With r²SCAN, we obtain for Sc$_8$V$_7$WO$_{32}$ (space group #1) a conventional cell volume (48 atoms) of 502.6 Å³ and a volume per atom of 10.47 Å³.
With HSE, we obtain for Co$_6$Pd$_2$Sn$_3$Sb (space group #25) (remark: doubtful) a conventional cell volume (12 atoms) of 206.5 Å³ and a volume per atom of 17.21 Å³.
With MACE-MPA-0 (machine-learned potential), we obtain for SiGe3 (space group Cm) a conventional cell volume of 378.4 Å³ and a number of formula units Z of 4.
Calculations on ice XI (H$_2$O) with SevenNet-l3i5+D3(BJ) (machine-learned potential) yield a conventional cell volume of 231.5 Å³, a number of atoms in the cell of 24 and a volume per atom of 9.644 Å³.
With r²SCAN, we obtain for Sc$_3$Ti$_3$FeBiSb (space group #190) a conventional cell volume of 370.0 Å³ and a number of formula units Z of 2.
Calculations on Ag$_3$In$_4$ (space group #139) with r²SCAN+D3(BJ)-ATM yield a conventional cell volume of 302.2 Å³ and a number of atoms in the cell of 14.
With r²SCAN, we obtain for Mg$_2$TiIr$_3$ (space group #65) a conventional cell volume of 351.8 Å³, a number of formula units Z of 4 and a volume per atom of 14.66 Å³.
Calculations on GdAg$_{14}$Cd$_6$GaSn$_6$Te$_{14}$Se$_{14}$ (space group #5) with r²SCAN+rVV10 yield a conventional cell volume (112 atoms) of 3334 Å³ and a volume per atom of 29.77 Å³.
Calculations on CrPd$_5$P (space group #123) with MACE-MPA-0 (machine-learned potential) yield a conventional cell volume of 106.8 Å³ and a number of atoms in the cell of 7.
With r²SCANh+SOC, we obtain for SbSO3F (space group P21/m) a conventional cell volume (12 atoms) of 200.3 Å³.
Calculations on LaGaBi$_2$O$_6$ (space group #146) with r²SCAN+rVV10 yield a conventional cell volume (hexagonal axes) of 437.4 Å³ and a number of atoms in the cell of 30.
Calculations on ZnTe (space group P63/mmc) with PET-OMAD-S (machine-learned potential) yield a conventional cell volume (4 atoms) of 110.5 Å³.
With r²SCAN+rVV10, we obtain for Rb$_3$SmY$_2$S$_6$ (space group #12) a conventional cell volume of 656.9 Å³ and a number of formula units Z of 2.
With rVV10, we obtain for Zn$_4$Br$_7$Cl (space group #42) a conventional cell volume (48 atoms) of 1353 Å³ and a volume per atom of 28.18 Å³.
Calculations on TaReSi$_4$ (space group #12) with GGA-PBE yield a conventional cell volume of 167.0 Å³ and a number of formula units Z of 2.
With r²SCAN+rVV10, we obtain for Ca(O$_2$)$_2$ (space group #141) a conventional cell volume of 253.4 Å³ and a number of formula units Z of 4.
With GGA-PBEsol, we obtain for famatinite InGa$_3$As$_4$ a conventional cell volume of 383.0 Å³ and a number of formula units Z of 2.
Calculations on ZrGeO$_4$ (space group #65) with GGA-PBEsol yield a conventional cell volume of 133.6 Å³ and a number of atoms in the cell of 12.
Calculations on AlAsO$_4$ (space group #65) with PET-OMat-S+D3(BJ) (machine-learned potential) yield a conventional cell volume (12 atoms) of 109.8 Å³.
Calculations on Ba$_3$NP (space group #221) with GGA-PBEsol yield a conventional cell volume (5 atoms) of 154.3 Å³.
Calculations on NaFeGe$_2$O$_6$ pyroxene with r²SCAN+U yield a conventional cell volume (40 atoms) of 470.8 Å³ and a volume per atom of 11.77 Å³.
With PET-OMat-S (machine-learned potential), we obtain for PtNiAuZn (space group #216) a conventional cell volume (16 atoms) of 231.1 Å³.
Calculations on IrNiSi$_4$ (space group #166) with GGA-PBE yield a conventional cell volume (hexagonal axes, Z = 3) of 260.8 Å³.
Calculations on Ta$_5$Re$_3$ (space group #123) with PET-OMat-S (machine-learned potential) yield a conventional cell volume of 135.0 Å³ and a number of formula units Z of 1.
Calculations on Pd2Pt7CuSb2 (space group Cmmm) with r²SCAN yield a conventional cell volume of 389.5 Å³, a number of atoms in the cell of 24 and a volume per atom of 16.23 Å³.
Calculations on HfCr$_2$ (space group #227) with HSE yield a conventional cell volume of 347.2 Å³, a number of atoms in the cell of 24 and a volume per atom of 14.47 Å³.
With MACE-MPA-0 (machine-learned potential), we obtain for MgSeO (space group #160) a conventional cell volume (hexagonal axes) of 148.0 Å³ and a number of formula units Z of 3.
Calculations on HfTaMo$_4$ (space group #65) with r²SCAN+SOC yield a conventional cell volume of 200.8 Å³ and a number of atoms in the cell of 12.
Calculations on CaAl$_2$Se$_4$ (space group #70) with r²SCAN yield a conventional cell volume of 5683 Å³, a number of atoms in the cell of 224 and a volume per atom of 25.37 Å³.
Calculations on NaLaHgF$_6$ (space group #143) with r²SCAN+rVV10 yield a conventional cell volume of 119.2 Å³ and a number of formula units Z of 1.
With r²SCAN+rVV10, we obtain for FeCrTe$_5$ (space group #14) a conventional cell volume of 741.4 Å³ and a number of formula units Z of 4.
Calculations on Y$_2$BiO$_2$ (space group #139) with GGA-PBEsol yield a conventional cell volume of 196.5 Å³, a number of atoms in the cell of 10 and a volume per atom of 19.65 Å³.